r2SCAN+rVV10 with HSE06 band edges run on ZrO2 (110) [Fm-3m] on Nb2O5 (100) [C2/c] finished: VBM of ZrO2 relative to Nb2O5 = -0.17 eV, CBM of ZrO2 relative to Nb2O5 = 0.71 eV